Simulation summary

rhombohedral Ca$_{3}$WO$_{6}$ (R-3, #148), native Ca interstitial; r2SCAN with HSE06 band edges (remark: further charges may be stable); no. of unpaired e⁻ (charge +2) 0.00; no. of unpaired e⁻ (charge +1) 1
HfZrO$_{4}$ (P2$_{1}$, #4), substitutional Ce on the Zr site; r2SCAN with HSE06 band edges; no. of unpaired e⁻ (charge 0) 0.00; no. of unpaired e⁻ (charge -1) 1
periclase (MgO), substitutional B on the Mg site; r2SCAN with HSE06 band edges; no. of unpaired e⁻ (charge +1) 0.00; no. of unpaired e⁻ (charge 0) 1; no. of unpaired e⁻ (charge -1) 0.00
corundum-type Mg4Ta2O9 (P-3c1), interstitial Mg; r2SCAN with HSE06 band edges (remark: further charges may be stable); no. of unpaired e⁻ (charge +2) 0.00; no. of unpaired e⁻ (charge +1) 1
monoclinic SrAl$_{4}$O$_{7}$ (C2/c, #15), substitutional N on the O site, site 8f at 0.19 0.45 0.1; r2SCAN with HSE06 band edges; no. of unpaired e⁻ (charge 0) 1; no. of unpaired e⁻ (charge -1) 0.00
trigonal Ba$_{2}$CaTe$_{3}$ (P-3m1, #164), substitutional La on the Ca site; r2SCAN+rVV10 with HSE06 band edges; no. of unpaired e⁻ (charge +1) 0.00; no. of unpaired e⁻ (charge 0) 1
Y2SiO5 (P21/c), F on O's site, site 4e at 0.11 0.12 0.94; r2SCAN with HSE06 band edges (remark: further charges may be stable); no. of unpaired e⁻ (charge +1) 0.00; no. of unpaired e⁻ (charge 0) 1
Sc2WO6 (P42/mnm), Sc on W's site; r2SCAN with HSE06 band edges (remark: further charges may be stable); no. of unpaired e⁻ (charge -2) 1; no. of unpaired e⁻ (charge -3) 0.00
alpha-GaN, substitutional Cr on the Ga site; r2SCAN with HSE06 band edges; no. of unpaired e⁻ (charge +3) 0.00; no. of unpaired e⁻ (charge +2) 1; no. of unpaired e⁻ (charge +1) 2; no. of unpaired e⁻ (charge 0) 3
orthorhombic Ga$_{2}$GeO$_{5}$ (Cmcm, #63), vacancy on the Ga sublattice; r2SCAN with HSE06 band edges; no. of unpaired e⁻ (charge +3) 0.00; no. of unpaired e⁻ (charge 0) 1; no. of unpaired e⁻ (charge -1) 0.00; no. of unpaired e⁻ (charge -2) 1; no. of unpaired e⁻ (charge -3) 0.00
double perovskite Ba$_{2}$CaTeO$_{6}$, vacancy on the O sublattice; r2SCAN with HSE06 band edges (remark: further charges may be stable); no. of unpaired e⁻ (charge +2) 0.00; no. of unpaired e⁻ (charge +1) 1; no. of unpaired e⁻ (charge 0) 0.00
orthorhombic SrTiO$_{3}$ (Imma, #74), native Ti interstitial; r2SCAN with HSE06 band edges (remark: further charges may be stable; By its imaginary polar vibration the perfect crystal would distort at 0 K, and these numbers are for the undistorted form); no. of unpaired e⁻ (charge +4) 0.00; no. of unpaired e⁻ (charge +3) 1
β-HfMo$_{2}$O$_{8}$, vacancy on the Hf sublattice; r2SCAN with HSE06 band edges; no. of unpaired e⁻ (charge +3) 1; no. of unpaired e⁻ (charge +2) 0.00; no. of unpaired e⁻ (charge +1) 1; no. of unpaired e⁻ (charge 0) 0.00; no. of unpaired e⁻ (charge -1) 1; no. of unpaired e⁻ (charge -4) 0.00
monoclinic Li$_{5}$TaO$_{5}$ (C2/m, #12), vacancy on the Li sublattice, site 2a at 0 0 0; r2SCAN with HSE06 band edges; no. of unpaired e⁻ (charge +2) 1; no. of unpaired e⁻ (charge +1) 0.00; no. of unpaired e⁻ (charge 0) 1; no. of unpaired e⁻ (charge -1) 0.00
α-quartz-type GaAsO$_{4}$, H in an interstitial position; r2SCAN with HSE06 band edges (remark: further charges may be stable); no. of unpaired e⁻ (charge +1) 0.00; no. of unpaired e⁻ (charge 0) 1